r2SCAN+U predicts that chrysoberyl-type beryllium chromite (T = 600 K) has a cubic forces at classical thermal displacements percent of harmonic of 19, a four phonon percent of heat carrying phonons scattering of 4 and a tunnelling percent of conductivity of 3. r2SCAN+rVV10 predicts that gallium(II) sulfide in No. 187 (T = 600 K) has a cubic forces at classical thermal displacements percent of harmonic of 23, a four phonon percent of heat carrying phonons scattering of 20 and a tunnelling percent of conductivity of 1. r2SCAN+rVV10 predicts that Mg2HgZnSe4 in I-42m (at 300 K) has a cubic forces at classical thermal displacements percent of harmonic of 23, a four phonon percent of heat carrying phonons scattering of 28 and a tunnelling percent of conductivity of 4. DFT-r2SCAN predicts that the lutetium aluminum oxide Lu3AlO6 in No. 36 (T = 600 K) has a cubic forces at classical thermal displacements percent of harmonic of 21, a four phonon percent of heat carrying phonons scattering of 12 and a tunnelling percent of conductivity of 20. DFT-r2SCAN predicts that SrPd(SeO3)2 in No. 15 (T = 600 K) has a cubic forces at classical thermal displacements percent of harmonic of 24, a four phonon percent of heat carrying phonons scattering of 25 and a tunnelling percent of conductivity of 30. DFT-r2SCAN gives the barium phosphide BaP3 in No. 12 (T = 600 K) a cubic forces at classical thermal displacements percent of harmonic of 26, a four phonon percent of heat carrying phonons scattering of 14 and a tunnelling percent of conductivity of 8. DFT-r2SCAN predicts that the lanthanum copper indium sulfide La2CuInS5 in No. 36 (T = 300 K) has a cubic forces at classical thermal displacements percent of harmonic of 19, a four phonon percent of heat carrying phonons scattering of 8 and a tunnelling percent of conductivity of 13. DFT-r2SCAN gives lithium iron nitride in No. 72 (T = 300 K) a cubic forces at classical thermal displacements percent of harmonic of 18, a four phonon percent of heat carrying phonons scattering of 7 and a tunnelling percent of conductivity of 5. DFT-r2SCAN predicts that the titanium niobium nitride Ti3NbN4 in No. 221 (T = 600 K) has a cubic forces at classical thermal displacements percent of harmonic of 19, a four phonon percent of heat carrying phonons scattering of 40 and a tunnelling percent of conductivity of 4. DFT-r2SCAN gives Mn2Ge in P63/mmc (at 600 K) a cubic forces at classical thermal displacements percent of harmonic of 27, a four phonon percent of heat carrying phonons scattering of 15 and a tunnelling percent of conductivity of 11. DFT-r2SCAN predicts that genthelvite (Zn4Be3Si3O12S) (T = 600 K) has a cubic forces at classical thermal displacements percent of harmonic of 20, a four phonon percent of heat carrying phonons scattering of 10 and a tunnelling percent of conductivity of 8. r2SCAN+rVV10 gives W3MoTe2Se6 in No. 187 (T = 300 K) a cubic forces at classical thermal displacements percent of harmonic of 13, a four phonon percent of heat carrying phonons scattering of 2 and a tunnelling percent of conductivity of 0.00. DFT-r2SCAN predicts that Zn3(AsO4)2·4H2O in P-1 (at 300 K) has a cubic forces at classical thermal displacements percent of harmonic of 19. DFT-r2SCAN gives B31 nickel monosilicide (T = 600 K) a cubic forces at classical thermal displacements percent of harmonic of 24, a four phonon percent of heat carrying phonons scattering of 7 and a tunnelling percent of conductivity of 4. DFT-r2SCAN gives Li2CdSiO4 in No. 62 (T = 300 K) a cubic forces at classical thermal displacements percent of harmonic of 17, a four phonon percent of heat carrying phonons scattering of 9 and a tunnelling percent of conductivity of 6. DFT-r2SCAN predicts that Cs2PtC2 in P-3m1 (at 300 K) has a cubic forces at classical thermal displacements percent of harmonic of 19, a four phonon percent of heat carrying phonons scattering of 20 and a tunnelling percent of conductivity of 3. DFT-r2SCAN predicts that L12 VCo3 (T = 600 K) has a cubic forces at classical thermal displacements percent of harmonic of 20, a four phonon percent of heat carrying phonons scattering of 31 and a tunnelling percent of conductivity of 1.